compound	symmetry	functional	result	experimental value
C₂₆H₃₂N₂	#2	r²SCAN+rVV10	convex hull distance ΔE_hull 129 meV/atom; cohesive energy of the solid 4.81 eV/atom; D_calc 1.26 g/cc	-
CaHf₂TeO₈	#65	r2SCAN	convex hull distance ΔE_hull 59 meV/atom; cohesive energy of the solid 6.14 eV/atom; D_calc 7.15 g/cc; ΔE_f with SOC -2.815 eV/atom	-
Na₂B₂O₄(OH)₄·6H₂O	#2	r²SCAN+rVV10	convex hull distance ΔE_hull 40 meV/atom; cohesive energy of the solid 4.02 eV/atom; D_calc 1.84 g/cc	density 1.7 g/cm³
Rb₃PuO₄(OH)₂·3H₂O	#15	r²SCAN+U	convex hull distance ΔE_hull 0.0 meV/atom; D_calc 4.17 g/cc	-
Sr₂EuV₂O₈	#166	r2SCAN	convex hull distance ΔE_hull 16 meV/atom; cohesive energy of the solid 6.02 eV/atom; D_calc 5.10 g/cc	-
CsLi₂TcBr₈	#2	r²SCAN+rVV10	convex hull distance ΔE_hull 80 meV/atom; cohesive energy of the solid 3.02 eV/atom; D_calc 4.17 g/cc	-
Cs₂NpF₈	#139	r2SCAN	convex hull distance ΔE_hull 0.0 meV/atom; cohesive energy of the solid 4.37 eV/atom; D_calc 3.90 g/cc; ΔE_f with SOC -3.236 eV/atom	-
Ca₂LaNbO₆	#146	r2SCAN	convex hull distance ΔE_hull 60 meV/atom; cohesive energy of the solid 6.46 eV/atom; D_calc 4.71 g/cc	-
Ac₂HfN₂Se₂	#139	r2SCAN	convex hull distance ΔE_hull 3 meV/atom; cohesive energy of the solid 6.09 eV/atom; D_calc 9.05 g/cc; ΔE_f with SOC -2.076 eV/atom	-
Tl₂PuF₆	#136	r2SCAN	convex hull distance ΔE_hull 65 meV/atom; cohesive energy of the solid 4.40 eV/atom; D_calc 6.23 g/cc; ΔE_f with SOC -2.964 eV/atom	-
In₂ZrF₆	#164	r²SCAN+rVV10	convex hull distance ΔE_hull 69 meV/atom; cohesive energy of the solid 4.89 eV/atom; D_calc 3.97 g/cc	-
lanthanum zirconate (La₂Zr₂O₇)	#227	r2SCAN	convex hull distance ΔE_hull 0.0 meV/atom; cohesive energy of the solid 7.36 eV/atom; D_calc 6.01 g/cc	density 5940 kg/m³